Computed values

* Ruddlesden-Popper Sr2TiO4 (I4/mmm): r2SCAN+U volume of the unit cell (14 atoms) 190.7 Å³, volume per atom 13.62 Å³
* nitratine (NaNO3) (R-3c): MACE-MPA-0 (machine-learned potential) volume of the unit cell (hexagonal axes, 30 atoms) 398.6 Å³
* IrGeAs (P21/c): r2SCAN volume of the unit cell 204.6 Å³, number of atoms in the cell 12, volume per atom 17.05 Å³
* trigonal GaSn3As5 (P3m1): r2SCAN+rVV10 volume of the unit cell 1671 Å³, number of formula units Z 8
* LiHfZrN3 (R-3m): r2SCAN volume of the unit cell (hexagonal axes, 36 atoms) 408.2 Å³, volume per atom 11.34 Å³
* orthorhombic Ba4SbAsH2 (Imma): PET-MAD-S 1.6 (machine-learned potential) volume of the unit cell 977.1 Å³, number of formula units Z 4
* rhombohedral Pb2HgSnS4 (R-3m): HSE06 volume of the unit cell (hexagonal axes, Z = 3) 588.7 Å³, volume per atom 24.53 Å³
* orthorhombic RaAg2SnSe4 (I222): r2SCAN volume of the unit cell 475.1 Å³, number of atoms in the cell 16
* Sc3SbTe3 (I4132): r2SCAN+rVV10 volume of the unit cell 1592 Å³, number of atoms in the cell 56
* Y3SiC (Pm-3m): PBEsol volume of the unit cell 107.0 Å³, number of formula units Z 1, volume per atom 21.39 Å³
* triclinic Na3Li2Cu3Ti4O12 (P-1): r2SCAN+U volume of the unit cell 259.0 Å³, number of formula units Z 1
* monoclinic PdS2 (C2/m): r2SCAN+rVV10 volume of the unit cell (Z = 2) 110.6 Å³